DFT results

formula & space group & system & theory & work function [eV] \\
\hline
MoTe2 & - & two-dimensional (2D) nanosheet, ε_biax = +0.8% in plane & DFT-r2SCAN & 4.75 \\
GaCuAu4(010) & Cmmm & film thickness 21.7 Å & DFT-r2SCAN & 4.83 \\